DFT results

[DFT-r2SCAN] Ba3Cu2Zn2P4 in P-3m1: copper electric field gradient (V_zz) = 12.8 ×10²¹ V/m², η of the EFG at Cu = 0.00, magnitude of e²qQ/h at the Cu site = 68.2 MHz, highest ν_NQR(Cu) = 34.1 MHz, zinc electric field gradient (V_zz) = 0.37 ×10²¹ V/m², η of the EFG at Zn = 0.00
[DFT-r2SCAN] CaZrRuO6 in P-31c: bulk/shear modulus ratio = 2.18, longitudinal elastic wave velocity (v_l) = 6.12 km s⁻¹, v_t = 3.27 km s⁻¹, average acoustic velocity = 3.65 km s⁻¹, Debye temperature T_D = 460 K, minimum lattice thermal conductivity = 1.3 W/mK
[r2SCAN+rVV10] Nb2S2IBr in Imm2: number of electrons in occupied 4p states per Br atom = 5.3, centroid of the occupied Br 4p PDOS (E_VBM = 0) = -4.22 eV
[DFT-r2SCAN] Pa2U2Se7 in Imm2: largest local spin moment inside an integration sphere = 2.55 μB
[DFT-HSE06] alpha-Al2O3 in R-3c, interstitial H next to interstitial O (remark: the host may rearrange around H_i–O_i(+3)): (+2/+3) charge transition level above the VBM = 0.05 eV, (+2/+3) charge transition level below the CBM = 8.06 eV
[PET-OMat-S (machine-learned potential)] RuPd2NiGe2 in P-4m2, +1.5% uniaxial strain along [001]: wavenumber of the lowest-lying optical phonon at the Brillouin zone centre (negative if imaginary) = 71.36 1/cm
[DFT-HSE06] TiF4 (titanium(IV) fluoride) in P-1: calculated E_gap = 7.35 eV
[r2SCAN+rVV10 shifted to the HSE06 gap] P4O7 in P21/c: photon energy hν at the 1 per micron onset of direct absorption = 5.31 eV, calculated optical absorption onset relative to E_g = 0.16 eV, photon energy hν at the 10 per micron onset of direct absorption = 5.50 eV, α at 589 nm (direct transitions only) = 0.00 per μm, theoretical maximum power conversion efficiency of a 0.5 μm thick solar cell from direct absorption = 0.0 %